DFT results

- Hf2Zr3N5 (I4/mmm), neutral Hf vacancy, 50-atom cell, from the pure elements: DFT-HSE06 (remark: doubtful: it includes the strain energy of another functional's geometry) defect formation enthalpy ΔH_f 1.72 eV